Calculated properties

* Hf4Al3 (P6/mmm, no. 191): DFT-PBEsol (remark: doubtful: two programs disagree under PBEsol) bulk resistivity at room temperature 22.4 μΩ·cm
* Sc3AsS2 (Immm, no. 71): DFT-r2SCAN bulk resistivity at room temperature 22.0 μΩ·cm
* Ni5Pd4 (I4/mmm, no. 139): DFT-PBEsol bulk resistivity at room temperature 2.5 μΩ·cm
* LaZr3 (P4/mmm): DFT-PBEsol bulk resistivity at room temperature 58.5 μΩ·cm
* Y2SiTe (I41/amd, no. 141): DFT-r2SCAN (remark: doubtful) bulk resistivity at room temperature 45.9 μΩ·cm
* MoGeSi (I4mm, no. 107): DFT-r2SCAN (remark: doubtful) bulk resistivity at room temperature 19.6 μΩ·cm
* AlB2 (P6/mmm, no. 191): DFT-PBEsol bulk resistivity at room temperature 3.6 μΩ·cm
* NbWMoSi6 (Fmm2): DFT-PBEsol bulk resistivity at room temperature 19.1 μΩ·cm
* TiHf2CN2 (I4mm, no. 107), at the lattice parameters of TiNb2CN2: DFT-PBEsol bulk resistivity at room temperature 16.5 μΩ·cm
* Sc2GaSi2 (P4/mbm, no. 127): DFT-PBEsol bulk resistivity at room temperature 26.2 μΩ·cm
* HfPtAl (P-62m, no. 189): PBEsol+SOC bulk resistivity at room temperature 98.0 μΩ·cm
* WTaMoRu (P4mm, no. 99), at the lattice parameters of TiTaMoRu: DFT-r2SCAN bulk resistivity at room temperature 42.1 μΩ·cm
* rock-salt ScSe (Fm-3m): DFT-r2SCAN bulk resistivity at room temperature 55.8 μΩ·cm
* Hf2CuNi3Al2 (P-4m2, no. 115): DFT-r2SCAN bulk resistivity at room temperature 39.2 μΩ·cm
* Zr2WIn (P4/mmm, no. 123): DFT-PBEsol bulk resistivity at room temperature 31.5 μΩ·cm
* Zr2MoPd (Fm-3m, no. 225): DFT-PBEsol bulk resistivity at room temperature 11.5 μΩ·cm